Task: estimate the r2SCAN+U+rVV10 result for Cl8 Mn3 V1 (R-3m).
Answer: magnetic moment per formula unit 0.00 μB

Task: estimate the DFT-r2SCAN result for Ga1 Hf1 O5 Sc1 (Cmc21).
Answer: total magnetic moment 0.00 μB/formula unit

Task: estimate the DFT-r2SCAN result for As24 Ga16 Ge3 Hg1 Zn4 (P2).
Answer: total spin moment 0.00 μB per formula unit

Task: estimate the DFT (LDA) result for Co3 O8 P2 (P-1) (remark: another spin order may be lower).
Answer: total spin moment 9.00 μB/formula unit